the Ge(110)/MgCu2 interface was studied in r²SCAN, where its specific interface energy γi equals 0.66 J m-2.
Nb5Si3 on Si(001), with segregated Ba was studied in r²SCAN, where its specific interface energy γi equals 1.28 J m-2.